Calculated properties

When RhAl5 (P4/mmm) is calculated with PBEsol+DMFT, the electronic specific-heat coefficient γ is 4.980 mJ/(mol K²).